C2GeSi (space group C2/m) by vdW-DF-cx -> cell volume V 195.5 Å³, number of formula units Z 4, volume per atom 12.22 Å³
monoclinic intermetallic In$_2$SnBi$_2$ (space group C2/m) by DFT-PBEsol -> conventional cell volume 565.3 Å³, number of atoms in the cell 20
monoclinic manganese platinum sulfide (MnPtS$_4$) (space group C2/m) by r2SCAN+rVV10 -> cell volume V (12 atoms) 225.8 Å³, volume per atom 18.82 Å³
tetragonal GeSi$_2$ (space group I4$_1$/amd) by Tersoff (force field) -> unit cell volume (12 atoms) 250.2 Å³
tetragonal intermetallic YScPt (space group P4/nmm) by AM05 -> cell volume (6 atoms) 134.9 Å³
SmPt₄B (space group P6/mmm) by DFT-r2SCAN -> unit cell volume 195.7 Å³, number of formula units Z 2
tetragonal intermetallic MoIr (space group P4/mmm) by DFT-r2SCAN -> volume of the conventional unit cell (2 atoms) 29.62 Å³
rhombohedral Mg$_2$TiGeO$_6$ (space group R3) by SevenNet-l3i5+D3(BJ) (machine-learned potential) -> unit cell volume (hexagonal axes, 30 atoms) 302.9 Å³
tetragonal rubidium nickel arsenide (Rb$_2$NiAs$_2$) (space group I4/m) by DFT-r2SCAN -> cell volume 1345 Å³, number of formula units Z 8, volume per atom 33.62 Å³
cubic Laves phase TaCo$_2$ by revTPSS -> volume of the unit cell (Z = 8) 292.8 Å³
Mn2H (space group P-3m1) by DFT-PBE -> cell volume V 23.19 Å³, number of formula units Z 1
tetragonal potassium platinum hydride (K$_2$PtH$_4$) (space group P4/mmm) by DFT-r2SCAN -> unit cell volume (Z = 1) 124.9 Å³, volume per atom 17.84 Å³
tetragonal iron antimonide (Fe$_2$Sb) (space group P4/nmm) by DFT-r2SCAN -> volume of the unit cell 97.54 Å³, number of formula units Z 2
trigonal Se (space group P3221) by PET-MAD-S 1.6+D3(BJ) (machine-learned potential) (remark: doubtful: it relaxed to a cell whose proportions differ from the given one's by over 8%) -> unit cell volume 82.62 Å³, number of atoms in the cell 3, volume per atom 27.54 Å³
trigonal ordered Ga$_{0.75}$Al$_{0.25}$N (space group P3m1) by GFN1-xTB (tight binding) -> volume of the unit cell (8 atoms) 102.5 Å³
Y3MgIn (space group Cmcm) by DFT-r2SCAN -> conventional cell volume (20 atoms) 564.8 Å³